Simulation summary

Ba2GaHP4O14 [P-1] by r²SCAN => band gap pressure coefficient 85.2 meV/GPa, calculated change in band gap per unit volumetric strain -5.31 eV, calculated volume deformation potential of the minimum direct band gap -6.25 eV, bulk modulus 62.3 GPa
Fe(111)/hexagonal CdS(10-10) by r2SCAN+rVV10 => shortest distance across the interface 2.23 Å, interfacial dipole -0.98 eV
Ge–Sb–Te–Se glass (13 at.% Ge, 5 at.% Sb, 71.3 at.% Te and 10.7 at.% Se) by a learned potential => dens. 5.409 g/cm³, number density of atoms 28.330 atoms/nm³, ⟨r⟩ 2.557
Rb2PoCl4 [I4/mmm] by HSE => calculated smallest direct gap 3.05 eV, calculated energy gap including spin-orbit interaction 3.35 eV, calculated min. direct gap (incl. SOC) 3.43 eV
SrRu2Si2 [Fddd] by r²SCAN => C44 55.6 GPa, C55 66.5 GPa, C66 50.5 GPa
Tl(0001)/SnO2(101) by r2SCAN+rVV10 with HSE06 band edges => n-SBH -0.23 eV
YPd8Au2 [C2/m] by r²SCAN => ⟨V_Bader⟩(Y) 12.8 Å3, ⟨V_Bader⟩(Pd) 16.3 Å3, ⟨V_Bader⟩(Au) 17.6 Å3
Ti(IO3)4 [P-1], at T = 300 K by r2SCAN+rVV10 => lattice thermal conductivity (k_L) 1.7 W/mK, lattice thermal conductivity without isotope scattering 1.7 W/mK, κ_L at 100 nm grain size 1.5 W/mK, lattice contribution to the thermal diffusivity 0.77 mm²/s, isochoric volumetric heat capacity 2.18 MJ/(m³ K), mode-heat-capacity-weighted average anharmonic linewidth as a percentage of frequency 4.8
V4Fe3Ru [P4/mmm] by r²SCAN => ρλ along the worst axis 9.80 ×10⁻¹⁶ Ω m², spin polarization of the current 27 %
PbH3BrClF [Pnma] by LDA => calculated band gap 2.44 eV
LiSr2CuP2 [P-6m2] by r²SCAN => m_h* (ab plane) 0.24 m_e, effective hole mass along the crystallographic c axis 1.6 m_e
CsNaHgCl4 [P2_1/m] by r2SCAN+rVV10 => Cs-site V_zz -3.73 ×10²¹ V/m², Cs-site field-gradient asymmetry parameter 0.18, magnitude of C_Q(Cs) 0.310 MHz, highest NQR transition frequency for Cs 0.066 MHz, Na-site V_zz 0.72 ×10²¹ V/m², Na-site field-gradient asymmetry parameter 0.51
LaPt4Al3 [R-3m], ε_biax = +1.5% in the (11-20) plane by HSE => DOS near E_F (about ±0.2 eV) 0.232 states/eV per atom, strain energy E_s 4.988 meV/atom, mean in-plane stress σ_∥ (positive = tensile) 2.931 GPa
MgYIn [P31m] by r²SCAN => DOS near E_F (about ±0.4 eV) 0.276 states/eV per atom
ZnBeI4 [I222] by r2SCAN+SOC => valence-band spin splitting Δ_v 0.00 meV, VB spin-splitting coefficient α 0.07 eV Å, magnitude of the conduction-band spin splitting 0.00 meV
BaMn2As2O [P4/mmm], magnetic ordering: UUD by r²SCAN => DOS near E_F (about ±0.4 eV) 0.389 states/eV per atom, spin polarization P close to the Fermi level 3.10 %, max. atomic spin moment m_s 3.592 μB, energy relative to the ferromagnetically initialized state -5.904 meV per Mn atom
ordered Ga0.25Al0.75N [P-43m] by r²SCAN => √⟨u²⟩ per Cartesian component for Ga at 298 K 0.055 Å, √⟨u²⟩ per Cartesian component for Al at 298 K 0.056 Å, √⟨u²⟩ per Cartesian component for N at 298 K 0.059 Å
Cu2MgSiTe3S [Cm], S vacancy, in the growth that favours it most by r2SCAN+rVV10 with HSE06 band edges => defect formation energy at mid-gap 1.63 eV
Ca2Au4ZnGaIn2 [C222], on the lattice of Ba2Au4ZnGaIn2 by GGA-PBEsol => lowest Γ-point phonon frequency excluding acoustic modes (imaginary reported as negative) 27.23 cm-1
ordered MnSe1.5S0.5 [P-3m1] by HSE => calculated energy gap for one spin direction 1.58 eV
ordered Cd0.5Zn0.5Te0.25S0.75 [Cm] by r²SCAN (remark: doubtful) => orientationally averaged effective hole mass (harmonic average) 0.488 m_e
BAl2N3 [Cmc2_1] by PET-OMAD-S (machine-learned potential) => Voigt–Reuss–Hill shear modulus 148.1 GPa, modulus of elasticity (Hill average) 368.2 GPa, ν_VRH 0.243, Vickers hardness H_V from an empirical formula 22.36 GPa, longitudinal wave speed c_L in a polycrystal 11.36 km/s, S-wave velocity of the polycrystalline material 6.616 km/s
cubic In2O3, Si–vacancy complex (Si_In–Va_O) by r²SCAN => relative energy of the most stable configuration found at 3.83 Å separation (q = +3, closest pair set to zero) 1.36 eV, relative energy of the most stable configuration found at 4.03 Å separation (q = +3, closest pair set to zero) 1.38 eV, relative energy of the most stable configuration found at 4.28 Å separation (q = +3, closest pair set to zero) 1.20 eV, relative energy of the most stable configuration found at 4.3 Å separation (q = +3, closest pair set to zero) 1.17 eV, relative energy of the most stable configuration found at 4.31 Å separation (q = +3, closest pair set to zero) 1.47 eV, relative energy of the most stable configuration found at 4.34 Å separation (q = +3, closest pair set to zero) 1.15 eV
YB3O6 [Ibam], Cl-for-O substitution, Wyckoff 8j, x = 0.07, y = 0.16, z = 0 by DD-RSH-CAM => (-1/+1) thermodynamic transition level above the valence band edge 6.46 eV, (-1/+1) thermodynamic transition level below the conduction band edge 2.68 eV